{"formula": "NaCuBi₂O₂S₂", "sg": "P-4m2, tetragonal", "xc": "r2SCAN+D3(BJ)", "cell volume [Å³]": 134.4, "number of formula units Z": 1, "volume per atom [Å³]": 16.80}
{"formula": "Nb₈CuNi₃", "sg": "C2/m, monoclinic", "xc": "PBEsol", "cell volume [Å³]": 363.7, "number of atoms in the cell": 24}
{"formula": "Co4Si3", "sg": "Pnma", "xc": "r2SCAN", "cell volume [Å³]": 292.3, "number of atoms in the cell": 28}
{"formula": "Ti2WMoC4", "sg": "C2/m", "xc": "PBE", "cell volume [Å³]": 164.1, "number of atoms in the cell": 16}
{"formula": "Zr2Co2SnTe", "sg": "Pmc21", "xc": "r2SCAN+rVV10", "cell volume (Z = 2) [Å³]": 214.0, "volume per atom [Å³]": 17.83}
{"formula": "Nb2PTe2", "sg": "R-3m", "xc": "r2SCAN+rVV10", "cell volume (hexagonal axes, 45 atoms) [Å³]": 1030}
{"formula": "NbRu₂Pt", "sg": "P4/mmm, tetragonal", "xc": "LAK", "cell volume (Z = 1) [Å³]": 61.29}
{"formula": "Ni3CuAl4", "sg": "P4/mmm", "xc": "r2SCAN", "cell volume (8 atoms) [Å³]": 96.08}
{"formula": "ScHf₄Ti", "sg": "Amm2, orthorhombic", "xc": "PET-OMat-S (machine-learned potential)", "cell volume (Z = 2) [Å³]": 260.7}
{"formula": "BaTa₂O₆", "sg": "C2/m, monoclinic", "xc": "r2SCAN", "cell volume (Z = 2) [Å³]": 282.1}
{"formula": "Mg₁₆ThSi₇O₃₂", "sg": "I-42m, tetragonal", "xc": "r2SCAN0", "cell volume (Z = 2) [Å³]": 1080}
{"formula": "HgZn3Te4", "sg": "P3m1", "xc": "Stillinger-Weber (force field)", "cell volume [Å³]": 237.0, "number of formula units Z": 1, "volume per atom [Å³]": 29.62}